Computed values

Nb4Ru in C2/m by r2SCAN -> formation energy relative to the convex hull 59 meV per atom, atomisation energy per atom 6.55 eV/atom, N(EF) 0.71 per eV per atom, γ_band 8.40 mJ/(mol K²), theoretical density 9.23 g cm⁻³; vs experimental value: Nb0.8Ru0.2 (alloy, Im-3m): Sommerfeld coefficient 1.9 mJ/(mol K²)
Ca3MgPt3 in Cmcm by r2SCAN -> formation energy relative to the convex hull 0.0 meV per atom, atomisation energy per atom 4.52 eV/atom, N(EF) 0.35 per eV per atom, γ_band 5.81 mJ/(mol K²), theoretical density 7.72 g cm⁻³, ΔEf with SOC -0.914 eV/atom
Nb14MoRu in Cmmm by r2SCAN -> formation energy relative to the convex hull 5 meV per atom, atomisation energy per atom 6.46 eV/atom, N(EF) 1.02 per eV per atom, γ_band 38.6 mJ/(mol K²), theoretical density 8.87 g cm⁻³
Ca4Tl3Sn in P4/mmm by r2SCAN -> formation energy relative to the convex hull 22 meV per atom, atomisation energy per atom 2.79 eV/atom, N(EF) 0.45 per eV per atom, γ_band 8.40 mJ/(mol K²), theoretical density 6.46 g cm⁻³, ΔEf with SOC -0.599 eV/atom